DFT results

Within r²SCAN+rVV10, FrP15 in P-1 is found to have a volume of 25.2 Å³ per atom.